{"formula": "orthorhombic AgNa3S2", "sg": "Ibam, No. 72", "case": "mobile holes (h⁺)", "xc": "r2SCAN with spin–orbit coupling", "highest power factor over relaxation time (300 K) [×10¹⁰ W/(m K² s)]": 13, "highest power factor over relaxation time (600 K) [×10¹⁰ W/(m K² s)]": 21, "highest power factor over relaxation time (900 K) [×10¹⁰ W/(m K² s)]": 25}
{"formula": "orthorhombic Ga2EuSe2S2", "sg": "Cccm, No. 66", "xc": "r2SCAN+rVV10", "energy above hull [meV/atom]": 17, "cohesive energy [eV/atom]": 4.13, "density [g/cm³]": 5.01}
{"formula": "orthorhombic ZnIrMg", "sg": "Amm2, No. 38", "xc": "HISS", "density of states within about 0.2 eV of the Fermi level [states/eV per atom]": 0.200}
{"formula": "IrTe2 contact to MoSi2N4 monolayer", "xc": "r2SCAN+rVV10 with HSE06 band edges", "remark": "this method failed a lab check: a barrier's change between two contacts, against spectra", "electron barrier [eV]": 1.359, "hole barrier [eV]": 1.018}